Computed values

Formula & Symmetry & System & Method & Result \\
\hline
rhombohedral VMoS$_{2}$Se$_{2}$ & R3m & -2.4% biaxial strain in the (0001) plane & PBEsol+DMFT & electronic heat capacity coefficient γ 12.300 mJ/(mol K²) \\
monoclinic La$_{8}$PdAg$_{2}$ & C2/m & - & r2SCAN & energy above hull 25 meV/atom; cohesive energy 3.99 eV/atom; states at Fermi level 0.84 per eV per atom; unenhanced Sommerfeld coefficient 21.9 mJ/(mol K²); density 6.92 g/cm³ \\
Sc4AsP2Se & P2/m & - & r2SCAN & energy above hull 5 meV/atom; cohesive energy 5.30 eV/atom; states at Fermi level 0.23 per eV per atom; unenhanced Sommerfeld coefficient 4.40 mJ/(mol K²); density 4.20 g/cm³ \\
triclinic Sr$_{4}$Ca$_{4}$Mn$_{5}$Fe$_{3}$O$_{24}$ & P1 & - & r2SCAN+U & energy above hull 38 meV/atom; states at Fermi level 0.07 per eV per atom; unenhanced Sommerfeld coefficient 6.8 mJ/(mol K²); density 5.11 g/cm³ \\